Ba2CaIn2O6 (I4/mmm, no. 139) by r2SCAN+SOC => undoped Seebeck coefficient (900 K) -420 μV/K
In4SeS5 (Pmmn, no. 59) by r2SCAN+SOC (remark: The undoped crystal's own electrons and holes change the coefficient by 10 μV/K or more up to 10¹⁹ per cm³ at 900 K, and the second set's often at heavier doping and lower temperature too. Those values hang on the gap, and on giving electrons and holes the same relaxation time. r2SCAN usually makes a gap too narrow. HSE06 gives these bands a gap of 1.27 eV) => undoped Seebeck coefficient (600 K) -537 μV/K, undoped Seebeck coefficient (900 K) -374 μV/K